First-principles data

1. AlGa3P3As in Cm: optB88-vdW volume of the conventional unit cell (16 atoms) 351.4 Å³